RuIrCu2Al2 (No. 42) by optB88-vdW => cell volume V 337.6 Å³, number of formula units Z 4, volume per atom 14.07 Å³